Calculated properties

[r2SCAN] lithium lead manganese oxide Li3PbMnO6 (P1): hole effective mass along a direction 14° from [01−1] = 3.6 m_e, hole effective mass along a direction 16° from [011] = 6.3 m_e, hole effective mass at 20° from the a* axis = 21 m_e